Computed values

| Crystal | Space group | System | Theory | Remark | Result |
|---|---|---|---|---|---|
| triclinic Sr<sub>3</sub>RuO<sub>6</sub> | P1 | - | r2SCAN | - | 4d-projected electron count per Ru site in the occupied bands 5.4; mean energy of the filled ruthenium 4d states measured from the Fermi level -4.88 eV; 2p-projected electron count per O site in the occupied bands 5.0; mean energy of the filled oxygen 2p states measured from the Fermi level -2.52 eV |
| SnO<sub>2</sub> (101) covered by Cr<sub>2</sub>AlC (0001) | - | - | r2SCAN+rVV10 | - | shortest nearest-neighbor distance across the interface 1.83 Å; interface dipole potential -1.15 eV |
| pseudobrookite Fe<sub>2</sub>TiO<sub>5</sub> (110) surface | - | top layer 2 O, then O | r2SCAN+U | - | site-projected magnetic moment of the outermost Fe atoms 3.82 μ_B |
| rhombohedral Li<sub>2</sub>Ni<sub>3</sub>As | R-3m | - | PET-OMat-S (machine-learned potential) | - | cell volume per atom 12.9 Å3/atom |
| monoclinic La<sub>3</sub>Ge<sub>2</sub>S<sub>8</sub>I | C2/c | - | r2SCAN+rVV10 | - | average Bader volume per La atom 21.0 Å³; average Bader volume per Ge atom 11.9 Å³; average Bader volume per S atom 27.3 Å³; average Bader volume per I atom 45.9 Å³ |
| tetragonal BaAu<sub>2</sub>F<sub>8</sub> | I-4 | conduction electrons | r2SCAN with spin–orbit coupling | The electrons are so heavy that they may hop rather than move in bands, which the calculation assumes | absolute Seebeck coefficient S(T = 300 K) at doping level N = 1e+18 cm⁻³ -753 uV/K; absolute Seebeck coefficient S(T = 300 K) at doping level N = 1e+19 cm⁻³ -555 uV/K; absolute Seebeck coefficient S(T = 300 K) at doping level N = 1e+20 cm⁻³ -357 uV/K; absolute Seebeck coefficient S(T = 300 K) at doping level N = 1e+21 cm⁻³ -162 uV/K |
| LiZn(CO3)(OH) | Pmn21 | - | r2SCAN | - | refractive index for polarisation parallel to the a-axis 1.506; n (E ∥ b) 1.660; refractive index for light polarized along the c axis 1.577 |
| NiCoGaO4 | P4122 | at 300 K | r2SCAN+U | - | 3rd-order/2nd-order force ratio in percent for thermal displacements with classical statistics 15; Γ<sub>4ph</sub> as a percentage of Γ<sub>total</sub> for heat-carrying phonons 2; percentage of κ<sub>lat</sub> carried by phonon coherences 1 |
| Ga2PSe | P63/mmc | - | r2SCAN+rVV10 | - | formation energy -0.56 eV per atom |
| PbZrO<sub>3</sub> (011) grown on 6H SiC (10-10) | - | - | r2SCAN+rVV10 with HSE06 band edges | - | valence band offset E<sub>v</sub>(PbZrO<sub>3</sub>) − E<sub>v</sub>(SiC) -1.31 eV; conduction band offset E<sub>c</sub>(PbZrO<sub>3</sub>) − E<sub>c</sub>(SiC) -0.691 eV |
| orthorhombic Sc<sub>2</sub>SnSe<sub>4</sub> | Pnma | - | r2SCAN+rVV10 | - | formation energy -1.52 eV per atom |
| rhombohedral Fr<sub>2</sub>Hf(BO<sub>3</sub>)<sub>2</sub> | R-3m | - | r2SCAN | - | ab-plane effective electron mass 0.50 m_e; electron effective mass m<sub>e</sub>* along the c direction 0.45 m_e |
| orthorhombic ZnFeAlO<sub>4</sub> | Imma | - | r2SCAN+U | - | modulus of rigidity (G) 91.7 GPa; Young's modulus 238 GPa; lateral contraction ratio ν 0.30; mass per unit volume 4.99 g/cm^3; bulk modulus 196 GPa; universal elastic anisotropy (A<sub>U</sub>) 0.58 |
| Ca3Al2O6 | I4/mmm | - | HSE06 | - | theoretical minimum direct band gap 4.407 eV |
| orthorhombic SrAu<sub>2</sub>Al<sub>5</sub> | Immm | - | r2SCAN | - | optical dielectric constant (real part, 633 nm) 5.9; imaginary part of the dielectric constant at a wavelength of 633 nm 26 |
| YCu4As2 | P42/mnm | - | PET-OMAD-S (machine-learned potential) | - | lowest zone-centre optic mode frequency (negative when imaginary) 79.38 cm-1 |
| rhombohedral Sc<sub>2</sub>SiTe | R-3m | - | PBEsol with spin–orbit coupling | - | λ<sub>ep</sub> 0.13; partial λ of the lowest three phonon branches relative to λ<sub>tot</sub> 25 %; T<sub>c</sub> 0.00 K; T<sub>c</sub> (anisotropic) 0.00 K; Sommerfeld constant γ including the electron-phonon factor (1 + λ) 2.2 mJ/(K² mol of formula units); spin-summed density of states at the Fermi energy 0.20 per eV per atom |
| ScVO<sub>4</sub> (110) covered by V<sub>2</sub>MoO<sub>8</sub> (010) | - | - | r2SCAN+rVV10 | - | W<sub>sep</sub> 0.606 J/m^2; shortest nearest-neighbor distance across the interface 1.95 Å; interface dipole potential 0.590 eV |
| K2Li2PaTe4 | C2/m | - | r2SCAN+rVV10 | - | closest Li–Te contact distance 2.75 Å; closest Pa–Te contact distance 3.09 Å; closest K–Te contact distance 3.56 Å |
| tetragonal Ga<sub>2</sub>SeS<sub>2</sub> | I4<sub>1</sub>md | - | r2SCAN+rVV10 shifted to the HSE06 gap | - | photon energy hν at the 1 per micron onset of direct absorption 3.55 eV; theoretical onset–gap separation (E<sub>onset</sub> − E<sub>gap</sub>) 0.04 eV; photon energy hν at the 10 per micron onset of direct absorption 4.09 eV; direct absorption coefficient at 589 nm 0.00 per μm; ideal solar cell efficiency for a 0.5 μm thick absorber with direct absorption only 1.0 % |
| C26H30Co2N16O6 | P-1 | - | r2SCAN+rVV10 | - | Pugh ratio (K/G) 2.62; longitudinal sound velocity 4.03 km/s; sound velocity v<sub>T</sub> (shear mode) 2.03 km/s; average acoustic velocity 2.27 km/s; T<sub>Debye</sub> 319 K; amorphous limit of the lattice thermal conductivity 1.0 W m⁻¹ K⁻¹ |
| hexagonal Mg<sub>2</sub>Ti<sub>3</sub>O<sub>8</sub> | P6<sub>3</sub>mc | conduction electrons | HSE06 with spin–orbit coupling | - | maximum PF/τ at room temperature 23 ×10¹⁰ W/(m K² s); maximum PF/τ at 600 K 40 ×10¹⁰ W/(m K² s); maximum PF/τ at 900 K 47 ×10¹⁰ W/(m K² s) |
| monoclinic La<sub>3</sub>Pd<sub>7</sub>Ge<sub>4</sub> | C2/m | - | r2SCAN | - | mass per unit volume 8.97 g/cm^3; decomposition energy ΔE<sub>d</sub> (compound minus competing phases) 34 meV atom⁻¹; cohesive energy E<sub>c</sub> 4.85 eV per atom; electronic density of states at the Fermi level N(E<sub>F</sub>) 0.48 per eV per atom |
| tetragonal KTl<sub>4</sub>F<sub>5</sub> | I4/m | - | HSE06 | - | theoretical energy gap 3.92 eV |
| monoclinic Mg<sub>8</sub>Pt<sub>2</sub>Sn | C2/m | - | r2SCAN | - | modulus of rigidity (G) 26 GPa; Young's modulus 69 GPa |
| Fr3YLu2S6 | C2/m | at 4 GPa | r2SCAN | - | cell volume per atom 27.0 Å3/atom |
| tetragonal LaRh<sub>2</sub>Ge<sub>2</sub> | I4/mmm | La vacancy diffusion, path: the easiest | r2SCAN on a learned potential's paths | - | migration barrier E<sub>m</sub> 3.29 eV |
| GaN | P42/mnm | at 300 K | r2SCAN | - | phonon frequency at which cumulative κ<sub>lat</sub> reaches 50% of the total 82 cm-1; phonon frequency at which cumulative κ<sub>lat</sub> reaches 90% of the total 197 cm-1 |
| C16H14CaO8 | C2/c | - | r2SCAN+rVV10 | - | bulk elastic modulus 16 GPa |
| tetragonal LaRhPF (101) surface | P4/nmm | 10.7 Å thick layer | SG4 | doubtful: it includes the strain energy of another functional's geometry | surface formation energy 1.14 J/m^2 |
| rhombohedral Cd<sub>2</sub>Mg<sub>4</sub>S<sub>5</sub>Se | R3m | - | PBE0 | - | cell volume per atom 24.2 Å3/atom |
| cubic Ca<sub>4</sub>Al<sub>6</sub>O<sub>12</sub>Te | I-43m | Va<sub>Ca</sub><sup>×</sup>, Ca-rich | r2SCAN | - | formation energy before geometry optimization 9.72 eV; net moment change 0.0 μ_B |